At the DFT-r2SCAN level, Ag2CrSi [P4/nmm] (remark: the magnetic order is undecided) shows a maximum local moment m_max of 2.22 μ_B, a magnetisation μ0M of 0.04 T, a magnitude of the spin polarisation of the Fermi-level density of states of 0.00 % and an energy by which FM order is favored over the best competing order of 0.0 meV per magnetic atom.
According to DFT-r2SCAN, Al8Fe4Tb [No. 139] (remark: 4f moments left out) has a maximum local moment m_max of 2.01 μ_B, a magnetisation μ0M of 0.43 T, a magnitude of the spin polarisation of the Fermi-level density of states of 45 % and an energy by which FM order is favored over the best competing order of 8 meV per magnetic atom.
According to HSEsol, Cr4GeO18Ti5 [No. 2] has a maximum local moment m_max of 2.40 μ_B, a magnetisation μ0M of 0.00 T and an energy by which FM order is favored over the best competing order of -16 meV per magnetic atom.
According to r2SCAN+rVV10, Cu2O4Zr [No. 88] has a maximum local moment m_max of 0.61 μ_B, a magnetisation μ0M of 0.00 T and an energy by which FM order is favored over the best competing order of -4 meV per magnetic atom.
At the DFT-r2SCAN level, Be2Fe5Si [No. 140] shows a maximum local moment m_max of 2.57 μ_B, a magnetisation μ0M of 1.63 T, a magnitude of the spin polarisation of the Fermi-level density of states of 8 % and an energy by which FM order is favored over the best competing order of 118.4 meV per magnetic atom.
At the r2SCAN+rVV10 level, Cr2Mg2S5 [No. 12] shows a maximum local moment m_max of 2.77 μ_B, a magnetisation μ0M of 0.00 T and an energy by which FM order is favored over the best competing order of -9 meV per magnetic atom.
At the DFT-r2SCAN level, manganous ferrite [No. 148] shows a maximum local moment m_max of 3.85 μ_B, a magnetisation μ0M of 0.00 T and an energy by which FM order is favored over the best competing order of -413 meV per magnetic atom. Experiment gives MnFe2O4 (spinel, Fd-3m) an ordered moment of 4.6 μB (for Mn, 4.2 K, tetrahedral A-site average, about 81% Mn, rest Fe, neutron diffraction) and a saturation magnetisation of 0.503 T (298 K).
According to DFT-r2SCAN, CCo2Ta4 [No. 227] has a maximum local moment m_max of 1.39 μ_B, a magnetisation μ0M of 0.39 T, a magnitude of the spin polarisation of the Fermi-level density of states of 16 % and an energy by which FM order is favored over the best competing order of 28 meV per magnetic atom.
According to r2SCAN+rVV10, Ba3O7Pt2 [No. 9] (remark: the magnetic order is undecided) has a maximum local moment m_max of 0.32 μ_B, a magnetisation μ0M of 0.06 T and an energy by which FM order is favored over the best competing order of 2 meV per magnetic atom.
At the DFT-r2SCAN level, Ca3NbO6 [No. 148] (remark: the magnetic order is undecided) shows a maximum local moment m_max of 0.18 μ_B, a magnetisation μ0M of 0.08 T, a magnitude of the spin polarisation of the Fermi-level density of states of 100 % and an energy by which FM order is favored over the best competing order of 3 meV per magnetic atom.
At the DFT-r2SCAN level, MgRu [P4/mmm] (remark: the magnetic order is undecided) shows a maximum local moment m_max of 1.37 μ_B, a magnetisation μ0M of 0.00 T, a magnitude of the spin polarisation of the Fermi-level density of states of 0.00 % and an energy by which FM order is favored over the best competing order of -2.9 meV per magnetic atom.
According to r2SCAN+U, Al3Cr4MnO12 [No. 2] has a maximum local moment m_max of 3.30 μ_B, a magnetisation μ0M of 0.00 T and an energy by which FM order is favored over the best competing order of -54 meV per magnetic atom.
At the r2SCAN+U level, Ni2O4Zr [No. 14] shows a maximum local moment m_max of 1.66 μ_B, a magnetisation μ0M of 0.00 T and an energy by which FM order is favored over the best competing order of -81 meV per magnetic atom.
At the DFT-r2SCAN level, NiPd4 [P-3m1] shows a maximum local moment m_max of 1.15 μ_B, a magnetisation μ0M of 0.38 T, a magnitude of the spin polarisation of the Fermi-level density of states of 58 % and an energy by which FM order is favored over the best competing order of 22 meV per magnetic atom.
According to DFT-r2SCAN, MnPd5S [No. 123] has a maximum local moment m_max of 4.31 μ_B, a magnetisation μ0M of 0.00 T, a magnitude of the spin polarisation of the Fermi-level density of states of 0.00 % and an energy by which FM order is favored over the best competing order of -7 meV per magnetic atom.
According to r2SCAN+U, IrLa2NiO6 [No. 14] has a maximum local moment m_max of 1.66 μ_B, a magnetisation μ0M of 0.09 T and an energy by which FM order is favored over the best competing order of -8 meV per magnetic atom.